First-principles data

compound, space group, functional, result
InNa3O2, Pmmm, MACE-MPA-0 (machine-learned potential), cell volume V (Z = 1) 106.8 Å³
La5YC3Se3, Cm, DFT-PBEsol, cell volume V (Z = 2) 556.3 Å³
LiMg30IrV16O72, P3, DFT-r2SCAN, cell volume V (Z = 1) 1187 Å³
Zn2TeCl2, C2/m, rVV10, cell volume V (Z = 2) 248.4 Å³
Ba2SmInSe5, Cmc2_1, RPBE, cell volume V (Z = 4) 1183 Å³; volume per atom 32.87 Å³
TiTa3Nb4, P4/mmm, DFT-HSE06, cell volume V (8 atoms) 142.9 Å³
ZrHg7, Fm-3m, DFT-r2SCAN, cell volume V (32 atoms) 743.0 Å³
CoNi3Sn8, P4/mmm, SevenNet-l3i5 (machine-learned potential), cell volume V (Z = 1) 249.6 Å³